Computed values

r2SCAN+rVV10 predicts that triclinic Tl2UBr6 (P-1, triclinic) has a Bader partial charge averaged over Tl sites of 0.73 e, a Bader partial charge averaged over U sites of 2.20 e and a Bader partial charge averaged over Br sites of -0.61 e.

DFT (r2SCAN) gives monoclinic potassium indium diphosphate (P21/c, monoclinic) a Bader partial charge averaged over K sites of 0.90 e, a Bader partial charge averaged over In sites of 2.15 e, a Bader partial charge averaged over P sites of 3.88 e and a Bader partial charge averaged over O sites of -1.55 e.

DFT (r2SCAN) gives monoclinic AgSbOS (P21, monoclinic) a Bader partial charge averaged over Ag sites of 0.36 e, a Bader partial charge averaged over Sb sites of 1.73 e, a Bader partial charge averaged over O sites of -1.27 e and a Bader partial charge averaged over S sites of -0.82 e.

DFT (r2SCAN) gives tetragonal Ta4RhSi (P4/mcc, tetragonal) a Bader partial charge averaged over Ta sites of 0.75 e, a Bader partial charge averaged over Rh sites of -1.59 e and a Bader partial charge averaged over Si sites of -1.40 e.

r2SCAN+U predicts that PbBi2Fe2TiO9 (Cmm2) has a Bader partial charge averaged over Pb sites of 1.41 e, a Bader partial charge averaged over Bi sites of 1.96 e, a Bader partial charge averaged over Fe sites of 1.86 e, a Bader partial charge averaged over Ti sites of 2.31 e and a Bader partial charge averaged over O sites of -1.26 e.

DFT (r2SCAN) gives Mg2RhGa3 (C2/c) a Bader partial charge averaged over Mg sites of 1.55 e, a Bader partial charge averaged over Rh sites of -2.01 e and a Bader partial charge averaged over Ga sites of -0.37 e.

DFT (r2SCAN) gives Cs2TlBiF6 (Fm-3m) a Bader partial charge averaged over Cs sites of 0.92 e, a Bader partial charge averaged over Tl sites of 0.88 e, a Bader partial charge averaged over Bi sites of 2.19 e and a Bader partial charge averaged over F sites of -0.82 e.

r2SCAN+rVV10 predicts that cubic GaMo4Te8 (F-43m, cubic) has a Bader partial charge averaged over Ga sites of 0.61 e, a Bader partial charge averaged over Mo sites of 0.69 e and a Bader partial charge averaged over Te sites of -0.42 e.

DFT (r2SCAN) predicts that tetragonal Ba4Cu (I4/m, tetragonal) has a Bader partial charge averaged over Ba sites of 0.41 e and a Bader partial charge averaged over Cu sites of -1.66 e.

DFT (r2SCAN) gives LaY2ZrN4 (P2/m) a Bader partial charge averaged over La sites of 1.69 e, a Bader partial charge averaged over Y sites of 1.90 e, a Bader partial charge averaged over Zr sites of 2.17 e and a Bader partial charge averaged over N sites of -1.91 e.

DFT (r2SCAN) gives tetragonal Ca4AuSn3 (P4/mmm, tetragonal) a Bader partial charge averaged over Ca sites of 1.34 e, a Bader partial charge averaged over Au sites of -1.41 e and a Bader partial charge averaged over Sn sites of -1.32 e.

r2SCAN+rVV10 predicts that rhombohedral K3Bi3USe8 (R-3m, rhombohedral) has a Bader partial charge averaged over K sites of 0.81 e, a Bader partial charge averaged over Bi sites of 1.20 e, a Bader partial charge averaged over U sites of 1.98 e and a Bader partial charge averaged over Se sites of -1.00 e.

DFT (r2SCAN) predicts that monoclinic KNa7Pb2O7 (P21/c, monoclinic) has a Bader partial charge averaged over K sites of 0.82 e, a Bader partial charge averaged over Na sites of 0.85 e, a Bader partial charge averaged over Pb sites of 1.36 e and a Bader partial charge averaged over O sites of -1.36 e.

r2SCAN+rVV10 predicts that monoclinic C7H8O3 (P21/c, monoclinic) has a Bader partial charge averaged over C sites of 0.34 e, a Bader partial charge averaged over H sites of 0.15 e and a Bader partial charge averaged over O sites of -1.18 e.

DFT (r2SCAN) gives tetragonal Sr2Cu4BiAs3 (P-4m2, tetragonal) a Bader partial charge averaged over Sr sites of 1.42 e, a Bader partial charge averaged over Cu sites of 0.00 e, a Bader partial charge averaged over Bi sites of -0.11 e and a Bader partial charge averaged over As sites of -0.91 e.

r2SCAN+U+rVV10 gives triclinic Fe(CO3)(SO4) (P-1, triclinic) a Bader partial charge averaged over Fe sites of 2.03 e, a Bader partial charge averaged over C sites of 2.41 e, a Bader partial charge averaged over S sites of 4.13 e and a Bader partial charge averaged over O sites of -1.23 e.